Calculated properties

Calculations on interstitial O in SnNb2O6 [C2/c] with HSE06 (remark: further charges may be stable) yield a (2-/0) charge transition level above the VBM of 1.58 eV and a (2-/0) charge transition level below the CBM of 0.92 eV.
With LDA, we obtain for Se<sub>2</sub>S [P2<sub>1</sub>, no. 4] (at a pressure of 8 GPa) a calculated electronic band gap of 1.0 eV.
With PET-OMat-S (machine-learned potential), we obtain for Hg<sub>6</sub>SeTe<sub>5</sub> [P-4m2, no. 115] a volume of 36 Å3/atom.
Calculations on orthorhombic ScAlN<sub>2</sub>(010) [wurtzite (10-10)] with a cubic Nb(100) overlayer with r²SCAN+rVV10 (remark: this method failed a lab check: work of separation) yield a W<sub>sep</sub> of 2.59 J m-2.
Calculations on TiPt<sub>2</sub>Se<sub>4</sub>Te<sub>2</sub> [P-3m1, no. 164] (ε_[11-20] = -2%, uniaxial) with PBEsol yield a calculated electronic band gap of 0.0 eV.
With r2SCAN, we obtain for a neutral Nb vacancy in Nb3Ru [Pm-3n] (32-atom cell) a mean radial shift ⟨Δr⟩ of the defect's first neighbours (negative if inward) of -0.036 angstrom and a max. displacement of host atoms of 0.314 angstrom.
Calculations on Fr<sub>2</sub>AgCmBr<sub>6</sub> [Fm-3m, no. 225] with r²SCAN+rVV10 yield a shortest Ag–Br distance of 2.82 angstrom, a d<sub>NN</sub>(Cm–Br) of 2.83 angstrom and a shortest Fr–Br distance of 3.99 angstrom.
With HSE06, we obtain for YHf<sub>3</sub>N<sub>5</sub> [Cmcm, no. 63] a calculated electronic band gap of 1.1 eV.